Computed values

cubic AlInSb2 [F-43m, no. 216] / SevenNet-0 (machine-learned potential) / unit cell volume: 2127 Å³ / number of formula units Z: 16